At the DFT (r2SCAN) level, TbCr$_{4}$Al$_{8}$ in I4/mmm, #139 shows a S$_{vib}$(50 K) of 14 J/(mol K), a S$_{vib}$(100 K) of 75 J/(mol K), a S$_{vib}$(200 K) of 216 J/(mol K), a S$_{vib}$(298 K) of 325 J/(mol K), a S$_{vib}$(600 K) of 538 J/(mol K) and a S$_{vib}$(1000 K) of 701 J/(mol K).
At the DFT (r2SCAN) level, Tb$_{3}$Ir$_{4}$Ge$_{13}$ in Pm-3n, #223 (remark: 4f levels left out) shows an E_above_hull of 59 meV/atom, a total density of states (TDOS) at E$_{F}$ of 0.34 per eV per atom, a Sommerfeld constant without mass enhancement of 16.0 mJ/(mol K²), a density of 10.01 g/cm^3 and a DFT+SOC formation energy of -0.512 eV atom⁻¹.
According to DFT (r2SCAN), HfZr$_{2}$Se$_{4}$ in C2/m, #12 has an E_above_hull of 74 meV/atom, a cohesive energy of 5.46 eV atom⁻¹, a total density of states (TDOS) at E$_{F}$ of 0.38 per eV per atom, a Sommerfeld constant without mass enhancement of 6.23 mJ/(mol K²), a density of 7.13 g/cm^3 and a DFT+SOC formation energy of -1.478 eV atom⁻¹.
According to r²SCAN+rVV10, La$_{8}$AsP$_{3}$Se$_{4}$ in R-3m, #166 has an E_above_hull of 1 meV/atom, a cohesive energy of 5.77 eV atom⁻¹, a total density of states (TDOS) at E$_{F}$ of 0.41 per eV per atom, a Sommerfeld constant without mass enhancement of 15.5 mJ/(mol K²) and a density of 5.89 g/cm^3.
According to DFT (r2SCAN), Nb6CP2 in C2/m has an E_above_hull of 14 meV/atom, a cohesive energy of 6.69 eV atom⁻¹, a total density of states (TDOS) at E$_{F}$ of 0.41 per eV per atom, a Sommerfeld constant without mass enhancement of 8.73 mJ/(mol K²) and a density of 7.67 g/cm^3.
At the PBEsol+DMFT level, TaMoTe$_{4}$ in Amm2, #38 shows a Sommerfeld coefficient γ of 8.658 mJ/(mol K²).
According to r²SCAN+U, NiGa2O4 in Imma has a C$_{V}$ at 50 K of 11.2 J/(mol K), a C$_{V}$ at 100 K of 43.4 J/(mol K), a C$_{V}$ at 200 K of 99.4 J/(mol K), a C$_{V}$ at 298 K of 130.2 J/(mol K), a C$_{V}$ at 600 K of 161.0 J/(mol K) and a C$_{V}$ at 1000 K of 169.4 J/(mol K).
At the DFT (r2SCAN) level, Hf2Ir3Si in R-3m shows an E_above_hull of 65 meV/atom, a cohesive energy of 7.44 eV atom⁻¹, a total density of states (TDOS) at E$_{F}$ of 0.44 per eV per atom, a Sommerfeld constant without mass enhancement of 6.18 mJ/(mol K²), a density of 16.7 g/cm^3 and a DFT+SOC formation energy of -0.980 eV atom⁻¹.
According to r²SCAN+rVV10, ZrBi in P4/nmm, #129 has an E_above_hull of 54 meV/atom, a cohesive energy of 4.72 eV atom⁻¹, a total density of states (TDOS) at E$_{F}$ of 0.55 per eV per atom, a Sommerfeld constant without mass enhancement of 2.58 mJ/(mol K²), a density of 9.82 g/cm^3 and a DFT+SOC formation energy of -0.434 eV atom⁻¹.
At the DFT (r2SCAN) level, MgFe2Al10 in Cmcm shows an E_above_hull of 25 meV/atom, a cohesive energy of 3.73 eV atom⁻¹, a total density of states (TDOS) at E$_{F}$ of 0.26 per eV per atom, a Sommerfeld constant without mass enhancement of 7.9 mJ/(mol K²) and a density of 3.42 g/cm^3.
At the PBEsol+DMFT level, TaPd$_{6}$Sb in P4/mmm, #123 shows a Sommerfeld coefficient γ of 12.232 mJ/(mol K²).
According to DFT (PBEsol), CoAl$_{4}$ in I4/mmm, #139 has a lowest optical phonon frequency at Γ (imaginary shown as negative) of 85.45 cm^-1, an α$_{V}$/3 (300 K) of 14.32 ppm/K, a mean Gruneisen parameter ⟨γ⟩ (300 K) of 1.745, a C$_{p}$ at 300 K of 115.30 J/(mol K) and an entropy at 298.15 K of 123.80 J/(mol K).